lithium strontium ruthenium oxide LiSr6Ru2O12 in C2/m by r2SCAN => energy above hull (E_hull) 18 meV atom⁻¹, cohesive energy 5.21 eV atom⁻¹, DOS at EF 0.30 per eV per atom, unrenormalised electronic heat capacity coefficient 14.9 mJ/(mol K²), density 5.39 g/cm³